1. TlAuSe2 in P4/mbm, #127: r²SCAN unit cell volume (Z = 2) 222.2 Å³
2. MnZr2O6 in C2/m, #12: r2SCAN+U unit-cell volume (Z = 2) 193.3 Å³, volume per atom 10.74 Å³
3. HfZrSi2SeS in P4mm, #99: GGA-PBE unit-cell volume 107.9 Å³, number of atoms in the cell 6
4. La2ZnAs4 in I-4m2, #119: r²SCAN conventional cell volume 334.9 Å³, number of atoms in the cell 14
5. Cs2Mn2CrSe4 in Ibam, #72: r²SCAN cell volume V (Z = 4) 1073 Å³
6. RbPt2Se3 in R-3m: GGA-PBEsol cell volume (hexagonal axes, 36 atoms) 957.1 Å³
7. SiSO in I2_12_12_1, #24: r²SCAN unit cell volume 221.6 Å³, number of formula units Z 4, volume per atom 18.46 Å³
8. TiRe2Mo in Fm-3m, #225: WC unit cell volume 239.3 Å³, number of atoms in the cell 16
9. CH7N7O4 in Pc, #7: r2SCAN+D4 volume of the unit cell 341.2 Å³, number of formula units Z 2
10. Zn7NiHf8F48 in R-3: PBE0 cell volume (hexagonal axes) 3133 Å³, number of formula units Z 3
11. Cs2Na2Mg4Sb3As in I4mm, #107: r²SCAN volume of the conventional unit cell (24 atoms) 799.8 Å³, volume per atom 33.32 Å³
12. ZrTeS2 in P2_1/m, #11: r2SCAN+rVV10 volume of the unit cell 186.6 Å³, number of atoms in the cell 8
13. CaMg2ZnN in P4/mmm, #123: HSE volume of the conventional unit cell 90.64 Å³, number of formula units Z 1, volume per atom 18.13 Å³
14. CrMoB8 in C2/m, #12: PET-OMat-S (machine-learned potential) unit cell volume 160.4 Å³, number of atoms in the cell 20
15. Pt6AlGa in I-42m, #121: r²SCAN unit-cell volume 238.2 Å³, number of formula units Z 2
16. Sc5Mo2C7 in Cmmm: r²SCAN unit-cell volume (28 atoms) 352.0 Å³, volume per atom 12.57 Å³
17. Fe12Mn3Ni in Pm-3m: r²SCAN unit cell volume 196.4 Å³, number of formula units Z 1
18. NaBiMn2O6 in Ima2, #46: GGA-PBE conventional cell volume 480.8 Å³, number of atoms in the cell 40, volume per atom 12.02 Å³
19. SrTiIrO6 in P312, #149: r²SCAN conventional cell volume (9 atoms) 123.8 Å³, volume per atom 13.75 Å³
20. BaSr2O3 in C2/c, #15: rigid-ion Morse (force field) unit cell volume (24 atoms) 438.2 Å³
21. RbSbS2 in Cc, #9: r2SCAN+rVV10 conventional cell volume 518.1 Å³, number of formula units Z 4
22. In2GaN3 in P3m1: PET-OMat-S (machine-learned potential) unit-cell volume (12 atoms) 175.8 Å³
23. rock salt PbSe: MACE-MPA-0 (machine-learned potential) cell volume V (8 atoms) 241.7 Å³
24. Hf3Rh6Zn2Ga in Immm, #71: PET-OMAD-S (machine-learned potential) cell volume V 357.7 Å³, number of atoms in the cell 24, volume per atom 14.91 Å³
25. SnGe7 in P3m1, #156: PET-MAD-S 1.6 (machine-learned potential) unit cell volume 196.6 Å³, number of formula units Z 1
26. Pd2GeSi in P2_1/m, #11: GGA-PBEsol unit cell volume 121.6 Å³, number of atoms in the cell 8
27. PrPdSn in P-62m, #189: SevenNet-l3i5 (machine-learned potential) unit cell volume (Z = 3) 214.7 Å³
28. NbWSe2Te2 in P3m1, #156: optB88-vdW unit cell volume (Z = 1) 150.5 Å³
29. In2NAs in P3m1, #156: MACE-MPA-0 (machine-learned potential) unit cell volume 87.56 Å³, number of atoms in the cell 4
30. VIr in Pmma, #51: vdW-DF3-opt1 unit cell volume (4 atoms) 54.30 Å³, volume per atom 13.58 Å³
31. MgPd4Ag4 in I4/mmm, #139: r²SCAN cell volume (18 atoms) 289.1 Å³
32. alpha-PbBiVO5: r²SCAN unit cell volume 258.6 Å³, number of atoms in the cell 16